DFT results

At the r2SCAN level, Ca3Pt2 (space group P-3m1) shows a L* (CIELAB colour) of 68, an a* value of 0.00, a CIELAB b* of 1 and a chroma in the CIE L*a*b* colour space of 1.
At the r2SCAN level, NiBe3 (space group P21/m) shows a clean-limit London penetration depth (r2SCAN, with any spin-orbit correction) of 37 nm, a clean-limit coherence length (r2SCAN, with any SOC correction) of 1800 nm, a λ⟨ω²⟩ (r2SCAN, with any SOC correction) of 686 meV² and a logarithmically averaged phonon energy ħω_log of 28.1 meV.
According to r2SCAN0+SOC, a neutral S vacancy in Zn6S2Se3Te (space group P-4m2) (24-atom cell) has a computed widest gap in the density of states around EF of 2.939 eV and a computed energy of the lowest unoccupied state relative to the highest occupied state of 2.939 eV.
At the PBEsol level, AlBNP (space group P3m1) shows an average volume per atom of 11.3 Å^3/atom.
At the GFN1-xTB (tight binding) level, B2PAs (space group P-4m2) (+1.5% shear strain between [100] and [001]) shows a strain energy Es of 1.365 meV per atom and a shear component of the stress tensor of 2.327 GPa.
According to r2SCAN, Ta2AlB6 (space group P6/mmm) has a Fermi-level DOS including spin-orbit effects of 0.22 per eV per atom and a cohesive energy with SOC of 6.63 eV/atom.
At the r2SCAN level, Pb4GdSb3O13 (space group R3m) shows an E_above_hull of 0.0 meV per atom, a cohesive energy per atom of 4.63 eV/atom, a crystal density of 8.35 g/cm3 and a SOC-corrected formation energy of -1.719 eV/atom.
According to r2SCAN, Ta2MoCo9 (space group P4/mmm) has an avg. Bader charge (Ta) of 1.27 e, an avg. Bader charge (Mo) of 0.72 e and an avg. Bader charge (Co) of -0.36 e.
At the r2SCAN level, Ba2CaMnSe4 (space group P2/m) shows an average volume per atom of 29.4 Å^3/atom.
At the r2SCAN+U level, CrUO4 (space group Pbcn) shows a magnetic moment of 0.67 μB/atom.
At the r2SCAN level, a-Hf-Si-Al-O (cation ratio Hf:Si:Al = 66:29:5) (remark: a learned potential made the glass) shows an εs of 13.756.
At the r2SCAN level, CaIr2Si2 (space group I4/mmm) shows an elastic constant C11 of 311 GPa, an elastic constant C12 of 120 GPa, an elastic constant C13 of 76.5 GPa, an elastic constant C33 of 230 GPa, an elastic constant C44 of 88.5 GPa and an elastic constant C66 of 143 GPa.